DFT results

1. Pb2O(CO3) (dilead oxide carbonate) [P212121, orthorhombic]: r2SCAN+rVV10 magnetic moment per formula unit 0.00 μB
2. Cu4MnSi2S7 [C2, monoclinic]: LDA (remark: other calculations of this phase find no net moment) magnetic moment per formula unit 5.00 μB